DFT results

rhombohedral Ta3NbC4 [R-3m] | PET-MAD-S 1.6 (machine-learned potential) | volume of the unit cell (hexagonal axes) 267.7 Å³ | number of atoms in the cell 24 | volume per atom 11.16 Å³
hexagonal Nb4B2SnS [P-6m2] | PET-MAD-S 1.6 (machine-learned potential) | volume of the unit cell 123.4 Å³ | number of formula units Z 1 | volume per atom 15.43 Å³
CuPt-ordered Ga2PAs | PET-OMat-S (machine-learned potential) | volume of the unit cell (hexagonal axes, 12 atoms) 267.6 Å³ | volume per atom 22.30 Å³
monoclinic AgRuTaO5 [P21/c] | r2SCAN meta-GGA | volume of the unit cell (64 atoms) 761.6 Å³ | volume per atom 11.90 Å³
B2 HfRu | r2SCAN meta-GGA | volume of the unit cell 33.85 Å³ | number of atoms in the cell 2
monoclinic Cs4Pt2S2TeSe [Cm] | r2SCAN meta-GGA | volume of the unit cell (20 atoms) 649.7 Å³ | volume per atom 32.48 Å³
tetragonal CoAl5 [I4/mcm] | r2SCAN meta-GGA | volume of the unit cell (Z = 4) 367.0 Å³
L21 Pd2HfGa | HSE06 hybrid DFT | volume of the unit cell 260.0 Å³ | number of atoms in the cell 16 | volume per atom 16.25 Å³
trigonal Ba2SrSn3O9 [P-3m1] | PBE+D3(BJ) | volume of the unit cell (Z = 1) 216.2 Å³ | volume per atom 14.41 Å³
orthorhombic SrTm2O4 [Pnma] | r2SCAN meta-GGA | volume of the unit cell (28 atoms) 391.4 Å³
cubic CaNb2O6 [Fm-3m] | SevenNet-0 (machine-learned potential) | volume of the unit cell (Z = 4) 509.2 Å³ | volume per atom 14.14 Å³
orthorhombic Cs2SnBr3I3 [Fmm2] | DFT (PBEsol) | volume of the unit cell (Z = 4) 1416 Å³
tetragonal Cd2STe [P-4m2] | DFT (PBE) | volume of the unit cell 122.6 Å³ | number of formula units Z 1
tetragonal HfZrTa2Si2 [I4mm] | DFT (PBEsol) | volume of the unit cell 210.9 Å³ | number of formula units Z 2 | volume per atom 17.57 Å³
hexagonal K2Se2 [P-62m] | r2SCAN+rVV10 | volume of the unit cell 406.0 Å³ | number of formula units Z 3
tetragonal Ti5Rh4Pt [P4/mmm] | DFT (PBEsol) | volume of the unit cell (Z = 1) 145.7 Å³
rhombohedral KZn4P3 [R-3m] | DFT (PBEsol) | volume of the unit cell (hexagonal axes) 466.2 Å³ | number of formula units Z 3
AgCuCdGaS4 [I-4] | r2SCAN meta-GGA | volume of the unit cell (16 atoms) 341.0 Å³
trigonal MgCdTe2 [P3m1] | DFT (PBEsol) | volume of the unit cell 134.4 Å³ | number of atoms in the cell 4
Sn2Se [P63/mmc] | optB88-vdW | volume of the unit cell 163.6 Å³ | number of atoms in the cell 6
Ba2Rh12Sb7 [P-6] | r2SCAN meta-GGA | volume of the unit cell (Z = 1) 399.4 Å³
monoclinic In2GaAlN4 [Cm] | DFT (PBE) | volume of the unit cell 215.7 Å³ | number of atoms in the cell 16 | volume per atom 13.48 Å³
hexagonal MoNiCu [P-6m2] | SCAN+rVV10 | volume of the unit cell 36.33 Å³ | number of atoms in the cell 3
orthorhombic ScTi2Pb [Cmcm] | r2SCAN meta-GGA | volume of the unit cell 329.9 Å³ | number of formula units Z 4 | volume per atom 20.62 Å³
A15 Nb3Si [Pm-3n] | PET-OMat-S (machine-learned potential) | volume of the unit cell (8 atoms) 134.8 Å³
orthorhombic LuGaSn [Imma] | PBE+D3(BJ) | volume of the unit cell (12 atoms) 271.7 Å³
orthorhombic KMnCl3 [Pnma] | DFT (PBE) | volume of the unit cell 500.0 Å³ | number of atoms in the cell 20 | volume per atom 25.00 Å³
AgNaTiO3 [C2/c] | AM05 | volume of the unit cell 322.5 Å³ | number of formula units Z 4
triclinic AuSeBr [P-1] | PET-OMAD-S+D3(BJ) (machine-learned potential) | volume of the unit cell 148.9 Å³ | number of formula units Z 2 | volume per atom 24.82 Å³
PrPdIn5 [P4/mmm] | r2SCAN+rVV10 | volume of the unit cell (Z = 1) 167.1 Å³
orthorhombic KCaBr3 [Cmcm] | HSE06 hybrid DFT | volume of the unit cell (Z = 4) 663.6 Å³
orthorhombic In2Ga2As3Sb [Amm2] | DFT-LDA | volume of the unit cell 424.8 Å³ | number of atoms in the cell 16